CaBaF2 (No. 166) / r2SCAN meta-GGA / phonon free energy at 50 K 31 meV atom⁻¹ / phonon free energy at 100 K 27 meV atom⁻¹ / phonon free energy at 200 K 7 meV atom⁻¹ / phonon free energy at 298 K -23 meV atom⁻¹ / phonon free energy at 600 K -160 meV atom⁻¹ / phonon free energy at 1000 K -399 meV atom⁻¹
In3Au5Ba2 (No. 115) / r2SCAN meta-GGA / plasma energy ħω_p 4.25 eV / root-mean-square Fermi velocity 7.36 ×10⁵ m/s / ρλ 21.6 ×10⁻¹⁶ Ω m² / lowest plasma frequency ω_p 2.28 eV / largest intraband plasma frequency 4.95 eV / best-axis ρλ 16.4 ×10⁻¹⁶ Ω m²
BaGeN2 (No. 64), at 600 K / r2SCAN meta-GGA / phonon thermal conductivity in the a direction inside one 100 nm grain 2.2 W/(m K) / lattice thermal conductivity along the b axis within a single 100 nm grain 0.90 W/(m K) / lattice contribution to the thermal conductivity along c within one grain of size 100 nm 1.9 W/(m K)
Zn2Ni3As (No. 166) / r2SCAN meta-GGA / L* 78 / CIELAB a* 1 / yellowness (b*) 6 / C*_ab 6
HfNa2Si2O7 (No. 2), fluorine atom occupying an oxygen lattice site, site 2i at 0.39 0.37 0.66 / HSE06 hybrid DFT / (+/-) charge transition level above the VBM 5.25 eV / (+/-) charge transition level below the CBM 1.23 eV
AlMgLaTe4 (No. 82) / r²SCAN+rVV10 / magnetic moment per atom 0.00 μ_B/atom
Ta4Ag2O11 (No. 167) / r2SCAN meta-GGA / stiffness matrix element C11 240 GPa / stiffness matrix element C12 208 GPa / stiffness matrix element C13 111 GPa / stiffness matrix element C33 339 GPa / stiffness matrix element C44 82.2 GPa / stiffness matrix element C14 -7.1 GPa
Bi2P4O13 (No. 15), fluorine atom occupying an oxygen lattice site, site 8f at 0.11 0.49 0.39 / r²SCAN with HSE06 band edges (remark: further charges may be stable) / zero-phonon line energy E_ZPL for capture of a hole by the defect with charge -1 3.66 eV / lattice reorganization energy λ (h⁺ capture, initial q = -1) 2.86 eV